Calculated properties

[r2SCAN+rVV10 with HSE06 band edges] R-3 CrCl3(0001) on Cm InGa3N4(010) [wurtzite (11-20)]: VBM of CrCl3 relative to InGa3N4 = -2.33 eV, CBM of CrCl3 relative to InGa3N4 = -0.61 eV
[PBEsol] Y8Te3 (C2/m), -1% biaxial strain parallel to (100): theoretical energy gap = 0.00 eV
[HSEsol] Mo5Ge3 (P63/mcm): ΔE_f = -0.04 eV per atom
[MS0] Ti2MoCo (Fm-3m): electronic DOS in a window of about ±0.4 eV centered on the Fermi energy = 0.744 states/eV per atom
[r²SCAN] Ba2Sr3Pd2 (C2/m): unscreened Drude plasma energy = 1.83 eV, −ε_1/ε_2 at 633 nm = 0.54, solar-weighted absorptance of an optically thick sample = 45 %, T_vis of a 10 nm film = 48 %, hyperbolic window width = 0.00 eV
[HSE06] Ba2MnO3 (C2/c): theoretical smallest direct band-gap energy E_g,dir = 3.51 eV
[r2SCAN+D3(BJ)] AsF4 (P1), at 1.5 GPa: lowest q = 0 optical phonon frequency ν_opt (minus sign if imaginary) = 58.17 1/cm
[r2SCAN+rVV10] cubic RuSi (100)/tetragonal SnO2 (100), fit 2: work of interfacial separation = 2.06 J/m², shortest interfacial contact distance = 1.63 Å, interface dipole (ID) = -1.13 eV
[HSE06] LiZnH3 (P2_1/m): theoretical smallest direct band-gap energy E_g,dir = 4.55 eV, theoretical band gap including spin-orbit coupling = 4.54 eV
[r2SCAN+rVV10] Fm-3m Co2FeSi(111) on P-3m1 CaMg2Bi2(0001): shortest interfacial contact distance = 2.49 Å
[r²SCAN] GdRuGa3 (Pm-3m): ΔE_f = -0.60 eV per atom
[r²SCAN] Sr2AtO6H (P1): E_above_hull = 58 meV per atom, mass density = 5.61 g/cm3, heat of formation with spin-orbit effects included = -1.511 eV per atom
[HSE06@PBE] scotlandite (lead sulphite): theoretical minimum direct energy gap = 4.363 eV
[HSE06] Y2O2(SO4) (I-42m): theoretical smallest direct band-gap energy E_g,dir = 7.21 eV, theoretical band gap including spin-orbit coupling = 7.04 eV
[r²SCAN] (010)-oriented NiRu2Ga3 surface (Cmmm), Ga-terminated, with Ru beneath: surface energy per unit area = 1.70 J/m²
[r²SCAN] Sr2CuAgAs2 (P-6m2): r2SCAN gap without SOC = 0.21 eV
[r²SCAN] delta-Al3Ni2: lattice parameter a = 3.999 Å, c lattice constant = 4.872 Å, mass density = 4.881 g/cm3, mean nearest-neighbor separation = 2.421 Å [measured: a = 4.04 Å (δ, hP5), density = 4.9 g/cm³]
[r²SCAN] BaNdEuNbO6 (P-1) (remark: 4f moments left out): net magnetization = 0.00 Bohr magnetons per atom
[r²SCAN] TaPd2Pt (I-4m2): ΔE_f = -0.61 eV per atom
[r2SCAN+rVV10] La5Sn2OSe (P4/mmm): bulk modulus = 65 GPa
[r²SCAN] In7GaO12 (C2/c): ΔE_f = -1.86 eV per atom
[r²SCAN] BaCe2AgS5 (I4/mcm): effective mass of electrons = 14.00 m_0
[PBEsol] Fe3RhSb8 (P2/m), neutral iron monovacancy (VFe) (site 2 of 2), calculated in a cell of 24 atoms: average outward breathing displacement of the defect's nearest neighbours = -0.029 Å, maximum displacement of a host atom from its unrelaxed position = 0.114 Å
[r2SCAN+rVV10] glassy silicon barium oxynitride (Si0.69Ba0.31O0.676N0.676) (remark: a learned potential made the glass; this method failed its lab check; its conductivities tend to be low): thermal conductivity (Allen-Feldman, 300 K) = 0.623 W/(m·K), heat diffusivity at 300 K = 0.350 mm²/s